When Cr2VGe (Ama2) is calculated with DFT-r2SCAN, the single-crystal elastic constant C44 is 127 GPa, the single-crystal elastic constant C55 is 112 GPa and the single-crystal elastic constant C66 is 117 GPa.

We ran DFT-r2SCAN on WAlYO6 (P-31c) and found that its mean Y on-site force constant is 177 N/m, its mean Al on-site force constant is 304 N/m, its mean W on-site force constant is 652 N/m and its mean O on-site force constant is 246 N/m.

We ran DFT-r2SCAN on the 193Ir Mössbauer spectrum of Ni4Ir2Pt3 (C2/m) and found that its δ_IS (Ir, rel. to Ir metal) is 0.32 mm/s.

We ran HSEsol on Nb2ZrYGe2 (P4mm) and found that its volume is 19.3 Å³ per atom.

We ran G0W0 from r²SCAN on (C2H6)(CH4)(HCl)2(PCl2F) (P1) and found that its calculated minimum direct G0W0 band gap without excitonic effects is 8.56 eV.

When MoLiRb2F6 (Fm-3m) (on the lattice of K2LiMoF6) is calculated with DFT-r2SCAN, the lowest zone-center optical phonon frequency (negative if imaginary) is 108.2 cm-1.

We ran r²SCAN+U on CoNi2TeO6 (R3) and found that its number of electrons in occupied 5p states per Te atom is 1.2, its DOS-weighted average of E − E_VBM over occupied Te 5p states is -6.18 eV, its number of electrons in occupied 2p states per O atom is 5.1 and its DOS-weighted average of E − E_VBM over occupied O 2p states is -3.39 eV.

We ran r²SCAN+rVV10 on P-6m2 indium monoselenide (0001) on top of I4_1/amd scandium vanadate (100) and found that its work of interfacial separation is 0.252 J/m^2, its shortest distance across the interface is 3.17 angstrom and its interfacial dipole shift is 0.0761 eV.